- KLuP2O7 (space group No. 14): DFT (r2SCAN) closest P–O contact distance 1.50 Å, closest Lu–O contact distance 2.15 Å, closest K–O contact distance 2.76 Å
- MgNiAl3 (space group No. 11): DFT (r2SCAN) ρλ product along the least favorable axis 16.3 ×10⁻¹⁶ Ω m²
- 4H-SrMnO3: DFT (r2SCAN) heat of formation -2.63 eV atom⁻¹
- WS2 (space group P-6m2): r²SCAN+rVV10 exfoliation energy (E_exf) 14.4 meV Å⁻², exfoliation energy per atom 42 meV per atom, exfoliation energy from a more stable stacking 22.4 meV Å⁻², ionization potential (IP) of the isolated layer 5.95 eV
- SrMg2As2 (space group No. 164), V_As: r²SCAN+rVV10 with HSE06 band edges (remark: further charges may be stable) (+2/+1) thermodynamic transition level above the valence band edge 0.31 eV, (+2/+1) thermodynamic transition level below the conduction band edge 1.64 eV, (+1/0) thermodynamic transition level above the valence band edge 1.92 eV, (+1/0) thermodynamic transition level below the conduction band edge 0.03 eV
- Mg4Te3Se (space group No. 115): AMSET without the carriers' screening of phonons (r²SCAN's bands fitted to HSE06's, with spin-orbit coupling) relative contribution of polar optical phonons to electron scattering in the pure crystal at 300 K 94 %, AMSET n-type PF_best/PF_worst at 300 K and the optimal doping for the best axis 1.0, peak n-type thermoelectric power factor S²σ at 300 K along the most favorable axis, from AMSET 2.2 μW/(cm K²), n-type electrical conductivity from AMSET at a carrier density of 10¹⁹ cm⁻³ and T = 300 K 136 S/cm, AMSET-calculated mobility at 300 K for an electron concentration of 10¹⁹ cm⁻³ 85 cm²/(V s)
- Pd3Au3Te8 (space group R-3m): r²SCAN+rVV10 reflectivity (450 nm) 56 %, reflectivity (550 nm) 53 %, reflectivity (633 nm) 49 %, reflectivity (650 nm) 50 %
- EuNiN (space group No. 131): DFT (r2SCAN) closest Ni–N contact distance 1.80 Å, closest Eu–N contact distance 2.54 Å
- Mn2FeRh (space group I-4m2): DFT (r2SCAN) L* 79, colour parameter a* 1, CIE 1976 b* coordinate 0.00, metric chroma C*ab 1
- Cs2ThAt6 (space group Fm-3m): r²SCAN+rVV10 shifted to the HSE06 gap static refractive index n(0) 2.12, high-frequency relative permittivity 4.50, index of refraction at 589 nm 2.24, Abbe value 11, E_onset (direct absorption, α = 1/μm) 3.54 eV, computed absorption edge offset above Eg 0.22 eV
- BaTcH9 (space group No. 194): DFT (r2SCAN) mean Bader basin volume V_Bader of Ba 26.2 Å^3, mean Bader basin volume V_Bader of Tc 12.8 Å^3, mean Bader basin volume V_Bader of H 8.3 Å^3
- Ce2NOCl (space group No. 10): PET-OMat-S (machine-learned potential) average volume per atom 19.8 Å^3/atom